Calculated properties

| Crystal | Symmetry | Method | Energy above hull [meV/atom] | Cohesive energy [eV/atom] | States at Fermi level [per eV per atom] | Unenhanced Sommerfeld coefficient [mJ/(mol K²)] | Density [g/cm³] |
|---|---|---|---|---|---|---|---|
| 1T-vanadium(IV) sulfide (VS2) | P-3m1 | r²SCAN+rVV10 | 27 | 4.73 | 0.15 | 1.05 | 3.62 |